Calculated properties

PBEsol+DMFT gives NbIrCuAl in F-43m, no. 216 a linear specific heat coefficient γ of 0.520 mJ/(mol K²).